Simulation summary

When NaAgSc2O4 [R-3m] is calculated with DFT-r2SCAN, the unit cell volume (hexagonal axes, Z = 3) is 290.2 Å³.
When AgTiCl6 [P-1] is calculated with r²SCAN+U+rVV10, the unit cell volume is 391.2 Å³ and the number of atoms in the cell is 16.
We ran PET-OMat-S (machine-learned potential) on Ni2CuGa [P4/mmm] and found that its volume of the conventional unit cell is 46.80 Å³ and its number of formula units Z is 1.
When ReRu3 [P63/mmc] is calculated with DFT-PBE, the unit cell volume is 111.8 Å³ and the number of formula units Z is 2.